First-principles data

BrHK₂O in #11
functional: DFT (r2SCAN)
mean Bader basin volume (K): 21.7 Å³
mean Bader basin volume (O): 21.2 Å³
mean Bader basin volume (H): 3.9 Å³
mean Bader basin volume (Br): 46.0 Å³

C₁₀H₁₀Br₂HgN₆O₂ in #2
functional: r2SCAN+rVV10
energy above hull: 210 meV/atom
cohesive energy: 4.68 eV/atom
density: 2.87 g/cm³
formation energy with spin-orbit coupling: -0.208 eV/atom

MgP2 in P43212
functional: DFT (r2SCAN)
bulk modulus: 58 GPa

lead squarate in #141
functional: DFT (r2SCAN)
bulk over shear modulus: 4.78
longitudinal sound speed: 4.37 km/s
transverse sound speed: 1.77 km/s
mean sound speed: 2.00 km/s
Debye temperature: 239 K
minimum lattice thermal conductivity: 0.71 W/(m K)

FeCo3Ge in Cmcm, at 2 GPa
functional: vdW-DF2
magnetic moment: 1.28 μB per atom

InP₃Sr₃ in #62
functional: r2SCAN+rVV10
mean on site force constant (Sr): 76 N/m
mean on site force constant (In): 124 N/m
mean on site force constant (P): 98 N/m

AmCuOTe in #129
functional: DFT (r2SCAN)
magnetisation: 0.90 T
spin polarisation at Fermi level: 70 %

MoS₆SnW in #156
functional: SOGGA
density of states within about 0.2 eV of the Fermi level: 0.272 states/eV per atom